Calculated properties

crystal, symmetry, method, R(450 nm) [%], R(550 nm) [%], R(633 nm) [%], R(650 nm) [%]
Sc2PtSn, P21/m, r²SCAN, 45, 52, 55, 55
cubic AlPd, #198, r²SCAN, 44, 47, 56, 56
LiY3Tl4, R-3m, r²SCAN, 60, 61, 62, 62
tetragonal Al3MnRh4, #139, r²SCAN, 45, 48, 50, 50
orthorhombic Au8Cu3In2, #65, r²SCAN, 57, 67, 80, 81
tetragonal Cu2GaInNi2Ti2, #115, r²SCAN, 42, 43, 43, 43
orthorhombic Al5Ca2Zn3, #72, r²SCAN, 58, 56, 56, 56
rhombohedral AuGe4Pd2, #166, r²SCAN, 64, 65, 61, 61
orthorhombic AuCa2GeSi2, #69, r²SCAN, 47, 44, 42, 42
orthorhombic B2TiV, #38, r²SCAN, 46, 46, 50, 51
hexagonal CuPt3Y2, #194, r²SCAN, 62, 57, 54, 54
orthorhombic Al10CaCu2, #69, r²SCAN, 78, 77, 77, 78
orthorhombic Ir5Sc6Sn, #71, r²SCAN, 31, 42, 56, 59
hexagonal CuPbSm, #194, r²SCAN, 37, 45, 52, 55
tetragonal La2Pt4ScZn3, #115, r²SCAN, 40, 50, 54, 55
hexagonal GaMg7, #187, r²SCAN, 89, 88, 88, 88
monoclinic Bi4In2Ra3, #12, r2SCAN+rVV10, 44, 42, 40, 40
orthorhombic Ti13Zr3, #38, r²SCAN, 59, 61, 63, 63
orthorhombic Al10Fe2Hf, #63, r²SCAN, 57, 57, 57, 57
hexagonal AuMgPd, #194, r²SCAN, 57, 61, 64, 64
monoclinic MgYZn11, #12, r²SCAN, 71, 70, 67, 66
monoclinic CsNiS, #12, r2SCAN+rVV10, 25, 22, 12, 13
tetragonal CaGaInPd2, #129, r²SCAN, 55, 72, 74, 74
monoclinic GaSiTi2, #11, r²SCAN, 48, 51, 51, 50
tetragonal B2CuPt2, #139, r²SCAN, 53, 54, 49, 48
tetragonal AsYZr, #139, r²SCAN, 44, 46, 46, 47
YRu2As2, I4/mmm, r²SCAN, 44, 41, 49, 49
tetragonal IrPd2Pt9, #123, r²SCAN, 73, 77, 79, 79
tetragonal Au4In2K, #140, r²SCAN, 54, 59, 51, 51
tetragonal B2V3, #127, r²SCAN, 51, 52, 55, 55
hexagonal GeSb2Ti6, #189, r²SCAN, 43, 44, 55, 57
tetragonal Pt12ScSn3, #123, r²SCAN, 59, 63, 60, 59